DFT results

When Rb3Pa2UAs6 (C2/m) is calculated with r2SCAN+rVV10, the number of electrons in occupied 5f states per U atom is 2.8, the uranium 5f band centre (filled states only, valence band top at zero) is -0.47 eV, the number of electrons in occupied 4s states per As atom is 1.5, the arsenic 4s band centre (filled states only, valence band top at zero) is -9.25 eV, the number of electrons in occupied 4p states per As atom is 3.7 and the arsenic 4p band centre (filled states only, valence band top at zero) is -1.30 eV.
When La2FePt3Si4 (P-4m2) is calculated with r2SCAN meta-GGA, the number of electrons in occupied 5d states per La atom is 2.3, the normalized first moment of the occupied La 5d projected density of states about E_F is -2.94 eV, the number of electrons in occupied 4f states per La atom is 0.2, the normalized first moment of the occupied La 4f projected density of states about E_F is -2.11 eV, the number of electrons in occupied 3d states per Fe atom is 6.7 and the normalized first moment of the occupied Fe 3d projected density of states about E_F is -2.52 eV.
When La2Zn7Ga (P-4m2) is calculated with r2SCAN meta-GGA, the number of electrons in occupied 4s states per Ga atom is 1.5, the normalized first moment of the occupied Ga 4s projected density of states about E_F is -6.27 eV, the number of electrons in occupied 4p states per Ga atom is 3.1 and the normalized first moment of the occupied Ga 4p projected density of states about E_F is -2.49 eV.
We ran r2SCAN meta-GGA on CsLa(SeO4)2 (P-3) and found that its number of electrons in occupied 5p states per Cs atom is 6.0, its cesium 5p band centre (filled states only, valence band top at zero) is -5.28 eV, its number of electrons in occupied 5d states per La atom is 1.0, its lanthanum 5d band centre (filled states only, valence band top at zero) is -3.00 eV, its number of electrons in occupied 4f states per La atom is 0.2 and its lanthanum 4f band centre (filled states only, valence band top at zero) is -1.76 eV.
We ran r2SCAN meta-GGA on La2Pt4GeAs3 (P-4m2) and found that its number of electrons in occupied 4p states per As atom is 3.5 and its normalized first moment of the occupied As 4p projected density of states about E_F is -4.53 eV.
We ran r2SCAN meta-GGA on Ti3RhSi3 (Cmcm) and found that its number of electrons in occupied 3d states per Ti atom is 3.0, its normalized first moment of the occupied Ti 3d projected density of states about E_F is -1.80 eV, its number of electrons in occupied 4d states per Rh atom is 8.4, its normalized first moment of the occupied Rh 4d projected density of states about E_F is -3.50 eV, its number of electrons in occupied 3p states per Si atom is 3.0 and its normalized first moment of the occupied Si 3p projected density of states about E_F is -3.93 eV.
When Rb3IBrF (C2/m) is calculated with r2SCAN+rVV10, the number of electrons in occupied 2p states per F atom is 5.9 and the fluorine 2p band centre (filled states only, valence band top at zero) is -1.00 eV.
We ran r2SCAN meta-GGA on Ag3Au12Sb (P4/mmm) and found that its number of electrons in occupied 5p states per Sb atom is 3.5 and its normalized first moment of the occupied Sb 5p projected density of states about E_F is -4.15 eV.
We ran r2SCAN+U on CsCu3Zn2V2O10Cl (C2) and found that its number of electrons in occupied 3d states per V atom is 2.9, its vanadium 3d band centre (filled states only, valence band top at zero) is -4.12 eV, its number of electrons in occupied 2p states per O atom is 5.0, its oxygen 2p band centre (filled states only, valence band top at zero) is -3.35 eV, its number of electrons in occupied 3p states per Cl atom is 5.7 and its chlorine 3p band centre (filled states only, valence band top at zero) is -0.97 eV.
When Ag2Ga2Sn (C2/m) is calculated with r2SCAN meta-GGA, the number of electrons in occupied 4d states per Ag atom is 9.8, the normalized first moment of the occupied Ag 4d projected density of states about E_F is -5.42 eV, the number of electrons in occupied 4s states per Ga atom is 1.3, the normalized first moment of the occupied Ga 4s projected density of states about E_F is -6.19 eV, the number of electrons in occupied 4p states per Ga atom is 2.2 and the normalized first moment of the occupied Ga 4p projected density of states about E_F is -4.05 eV.
When GaCrF6 (R-3) is calculated with r2SCAN+U, the number of electrons in occupied 2p states per F atom is 5.6 and the fluorine 2p band centre (filled states only, valence band top at zero) is -3.58 eV.
We ran r2SCAN+rVV10 on Rb5AsSe4Cl2 (Amm2) and found that its number of electrons in occupied 4p states per Rb atom is 6.0, its rubidium 4p band centre (filled states only, valence band top at zero) is -10.62 eV, its number of electrons in occupied 4s states per As atom is 1.5, its arsenic 4s band centre (filled states only, valence band top at zero) is -12.20 eV, its number of electrons in occupied 4p states per As atom is 2.8 and its number of electrons in occupied 4p states per Se atom is 4.8.
We ran r2SCAN meta-GGA on LaGeSi (I-4m2) and found that its number of electrons in occupied 4p states per Ge atom is 2.7, its normalized first moment of the occupied Ge 4p projected density of states about E_F is -3.43 eV, its number of electrons in occupied 3p states per Si atom is 2.7 and its normalized first moment of the occupied Si 3p projected density of states about E_F is -3.60 eV.
When Ca4Au3 (R-3m) is calculated with r2SCAN meta-GGA, the number of electrons in occupied 5d states per Au atom is 9.8 and the normalized first moment of the occupied Au 5d projected density of states about E_F is -4.85 eV.
When Ca2YScSe4 (P2/m) is calculated with r2SCAN meta-GGA, the number of electrons in occupied 4d states per Y atom is 2.2, the number of electrons in occupied 3d states per Sc atom is 1.9, the normalized first moment of the occupied Sc 3d projected density of states about E_F is -2.97 eV, the number of electrons in occupied 4p states per Se atom is 5.0 and the normalized first moment of the occupied Se 4p projected density of states about E_F is -4.81 eV.
When Cs2CdF4 (I4/mmm) is calculated with r2SCAN meta-GGA, the number of electrons in occupied 5p states per Cs atom is 5.9, the cesium 5p band centre (filled states only, valence band top at zero) is -5.46 eV, the number of electrons in occupied 4d states per Cd atom is 9.9, the cadmium 4d band centre (filled states only, valence band top at zero) is -5.05 eV, the number of electrons in occupied 2p states per F atom is 5.8 and the fluorine 2p band centre (filled states only, valence band top at zero) is -1.45 eV.